Calculated properties

AgNiGaF6 [No. 163], at T = 300 K | r²SCAN+U | median free path (heat carriers): 7.4 nm | median speed (heat carriers): 1.8 km/s | median lifetime (heat carriers): 4.1 ps
Gd2Pt4ZnSi3 [No. 115] | DFT (r2SCAN) | energy of formation: -1.10 eV/atom
Ba2AgZn2Al [No. 72] | DFT (r2SCAN) | quadrupole coupling size (Al): 8.37 MHz | highest NQR line (Al): 2.44 MHz
TaV2W2Si10 [I4/mmm] | DFT (r2SCAN) | quadrupole coupling size (V): 3.90 MHz | highest NQR line (V): 0.835 MHz | field gradient Vzz (W): -15.3 ×10²¹ V/m² | field gradient's asymmetry (W): 0.00
NiPt [No. 65] | DFT (r2SCAN) | calculated band gap with spin-orbit coupling: 0.00 eV; vs measured: Pt0.5Ni0.5 (alloy, disordered fcc, Fm-3m): band gap 0 eV (a metal, no gap)
Na2AgCdCl5 [No. 36] | r²SCAN+rVV10 | energy above hull: 42 meV/atom | cohesive energy: 3.02 eV/atom | density: 3.46 g/cm³
Li2MgGeTe4 [No. 31] | DFT (r2SCAN) | energy of formation: -0.73 eV/atom
bodieite (Bi2(SO4)(TeO3)2) | r²SCAN shifted to the HSE06 gap | refractive index at long wavelengths: 2.03 | electronic permittivity: 4.13 | refractive index at 589 nm: 2.08 | birefringence at long wavelengths: 0.113 | birefringence at 589 nm: 0.127 | Abbe number: 29
Ba2CoAuN [No. 123], under 1.5 GPa pressure | DFT (r2SCAN) | lowest optical phonon at the zone centre (negative if imaginary): 37.97 cm⁻¹
SrCa2BN3 [P4/mmm] | DFT (r2SCAN) | density: 3.31 g/cm³
Ru2Ir3Ag3 [No. 25] | SevenNet-l3i5 (machine-learned potential) | lowest optical phonon at the zone centre (negative if imaginary): 47.91 cm⁻¹
Y6BiO12 [No. 148] | DFT (r2SCAN) | volume: 13.9 Å³/atom
Hf2CoCu3Al2 [No. 156] | DFT (r2SCAN) | elastic constant (C11): 254 GPa | elastic constant (C12): 89.0 GPa | elastic constant (C13): 87.3 GPa | elastic constant (C33): 260 GPa | elastic constant (C44): 80.0 GPa | elastic constant (C14): 5.5 GPa
Ti3N4 [No. 62] | DFT (r2SCAN) | lattice constant a: 9.335 Å | lattice constant b: 2.999 Å | lattice constant c: 9.971 Å | density: 4.750 g/cm³ | mean distance to the nearest neighbour: 1.977 Å
MnCo3Ga4 [No. 123] | DFT-PBEsol | current weighted mean free path at 300 K: 22 nm | currents spin polarisation towards the majority: 40 %
Ca2(O2)Br2 [No. 12] | r²SCAN+rVV10 shifted to the HSE06 gap | refractive index at 589 nm (at 37° from c): 1.74 | refractive index at 589 nm (at 41° from a): 1.77 | refractive index at 589 nm (along b): 1.84
SrGaAs [No. 62] | DFT (r2SCAN) | bulk modulus: 43 GPa
Cu5As [No. 65] | DFT (r2SCAN) | interband ε2 (3 eV): 12 | interband ε2 (5 eV): 6.7
ScFeIr [No. 74] | DFT (r2SCAN) | nearest neighbours (Fe–Fe): 2.45 Å | nearest neighbours (Fe–Ir): 2.54 Å | nearest neighbours (Sc–Fe): 2.91 Å
MgCo4Ge6 [I-42m] | DFT (r2SCAN) | mean Bader charge (Mg): 1.63 e | mean Bader charge (Co): -0.43 e | mean Bader charge (Ge): 0.01 e
ordered FrBr0.8Cl0.2 [No. 71] | hybrid DFT (HSE06) | calculated band gap: 5.01 eV
RuIrGeSi [No. 65] | DFT-PBEsol | lowest optical phonon at the zone centre (negative if imaginary): 47.03 cm⁻¹
NaBa2AgO4 [No. 123], at T = 300 K | DFT (r2SCAN) | median free path (heat carriers): 17 nm | median speed (heat carriers): 2.5 km/s | median lifetime (heat carriers): 6.9 ps
RbRaF6 [No. 200] | PET-MAD-S 1.6 (machine-learned potential) | lowest optical phonon at the zone centre (negative if imaginary): 99.94 cm⁻¹